Calculated properties

- AlGaInAs₃ (Pmn2₁): PET-OMAD-S (machine-learned potential) conventional cell volume 293.8 Å³, number of atoms in the cell 12, volume per atom 24.48 Å³
- IrRu (P3̄m1): DFT (PBE) conventional cell volume (Z = 2) 56.42 Å³, volume per atom 14.10 Å³